compound & space group & case & theory & remark & result \\
\hline
rhombohedral RbYO$_{2}$ (rubidium yttrium oxide) & R$\bar{3}$m & V$_\text{Y}$ center & r2SCAN with HSE06 band edges & - & full width at half maximum of the emission band at 300 K for electron capture at charge -2 0.59 eV \\
orthorhombic ZnAlON & Pmc2$_{1}$ & V$_\text{N}$ center & r2SCAN with HSE06 band edges & further charges may be stable & full width at half maximum of the emission band at 300 K for electron capture at charge +3 0.62 eV \\
rhombohedral Mg$_{3}$WO$_{6}$ (magnesium tungsten oxide) & R$\bar{3}$ & Li$_\text{Mg}$ center & r2SCAN with HSE06 band edges & - & full width at half maximum of the emission band at 300 K for electron capture at charge 0 0.77 eV \\
rutile ZnF$_{2}$ & P4$_{2}$/mnm & Sc$_\text{Zn}$ center & r2SCAN with HSE06 band edges & further charges may be stable & full width at half maximum of the emission band at 300 K for hole capture at charge 0 0.77 eV \\
tetragonal MgSnN$_{2}$ (magnesium tin nitride) & I$\bar{4}$2d & C$_\text{N}$ center & r2SCAN with HSE06 band edges & - & full width at half maximum of the emission band at 300 K for hole capture at charge -1 0.40 eV \\
monoclinic BaAs$_{2}$O$_{6}$ & C2/c & O$_\text{i}$ center & r2SCAN with HSE06 band edges & - & full width at half maximum of the emission band at 300 K for electron capture at charge -1 0.80 eV \\
orthorhombic CsCuS$_{4}$ (cesium copper sulfide) & P2$_{1}$2$_{1}$2$_{1}$ & V$_\text{S}$ center, on the 4a site, fractional coordinates 0.18, 0.9, 0.1 & r2SCAN+rVV10 with HSE06 band edges & further charges may be stable & full width at half maximum of the emission band at 300 K for hole capture at charge -1 0.45 eV \\